formula	symmetry	system	theory	remark	result
Ga4ZnCo	Ibam	-	DFT (r2SCAN)	-	volume 16.6 Å³/atom
Zn2Ir7Sr3	R-3m	193Ir Mössbauer spectrum	DFT (r2SCAN)	-	average isomer shift relative to Ir metal 0.96 mm/s
HfSe3	P21/m	(10-1) surface plane, a half-occupied layer of Se termination above Hf, a half-occupied layer of Se and Se	r2SCAN+rVV10	-	tensile surface stress τ averaged over in-plane directions 0.2 N/m
GaInSe3S2	Cc	-	DFT (r2SCAN)	-	crystal density 4.32 g/cc; energy relative to competing phases 60 meV/atom; E_coh 3.16 eV per atom
HfZrO4	Pc	Si on Hf's site next to a vacancy of Zr, an ordered alloy	hybrid DFT (HSE06)	the host may rearrange around Si_Hf–v_Zr(-1); Si_Hf–v_Zr can rearrange into a lower defect	metastable (−/2−) level relative to the valence band maximum 1.97 eV; metastable (−/2−) level's depth below the conduction band minimum 3.61 eV
TiZrPb2O6	P4mm	-	hybrid DFT (HSE06)	-	calculated bandgap energy 3.01 eV
Ag4ScY3	Im-3m	-	DFT (PBEsol)	-	formation energy -0.32 eV per atom
MnNiSiO4	Pnma	-	hybrid DFT (HSE06)	-	maximum on-site magnetic moment 4.24 μ_B; magnetization 0.00 T; energy of the lowest non-ferromagnetic order relative to the ferromagnetic state -20 meV per magnetic atom
SnGeSi2	I-42d	-	DFT (r2SCAN)	-	powder d_eff 15.5 pm/V; maximum SHG coefficient d for parallel pump and harmonic polarizations 21.1 pm/V; Miller coefficient 0.007 pm/V
InZr2N	P63/mmc	600 K	DFT (r2SCAN)	metallic, and in good metals electrons carry most of the heat; by r2SCAN, their part is 23 W/(m K) at 300 K; the lattice part leaves out scattering by electrons, so may be too high	lattice thermal conductivity (kL) 6.0 W/mK; κL (isotopically pure) 6.2 W/mK; lattice thermal conductivity at a grain size of 100 nm 4.6 W/mK; thermal diffusivity due to phonons 2.6 mm²/s; volumetric specific heat at constant volume 2.29 MJ/(m³ K); anharmonic linewidth/frequency (heat-capacity-weighted, %) 1.6
BaP10	Cmc21	-	r2SCAN+SOC	-	undoped thermopower at 900 K with ∇T along b -166 uV/K
pyrite-type PdSb2	-	holes	r2SCAN+SOC	The undoped crystal's own electrons and holes change the coefficient by 10 μV/K or more up to 10²¹ per cm³ at 300 K, up to 10²¹ at 600 K and up to 10²¹ at 900 K, and the second set's often at heavier doping and lower temperature too. Those values hang on the overlap, and on giving electrons and holes the same relaxation time. HSE06 gives these bands no gap	S (900 K, doping 1e+18 cm⁻³) 25 uV/K; S (900 K, doping 1e+19 cm⁻³) 25 uV/K; S (900 K, doping 1e+20 cm⁻³) 26 uV/K; S (900 K, doping 1e+21 cm⁻³) 29 uV/K
Ti2CaO5	Pbam	-	r2SCANh	-	high-frequency dielectric constant 4.58; lowest zone-centre optical mode frequency 98 cm⁻¹; highest optical phonon frequency for q → 0 including the nonanalytic term 862 cm⁻¹
RhRuTaGe	I-4m2	-	DFT (r2SCAN)	-	L* value 78; color coordinate a* 1; b* 0.00; C* value in CIELAB color space 1
Mg3Se2S	Immm	-	r2SCAN+SOC	-	VB spin splitting 0.00 meV; linear-in-k valence-band spin-splitting parameter 0.00 eV Å; conduction-band spin splitting 0.00 meV; conduction-band spin-splitting coefficient α 0.00 eV Å
ScHfS3	P21/m	-	DFT (r2SCAN)	-	Sc 3d partial density of states at the Fermi level per eV per Sc atom 0.98; Hf 5d partial density of states at the Fermi level per eV per Hf atom 1.23; S 3p partial density of states at the Fermi level per eV per S atom 0.11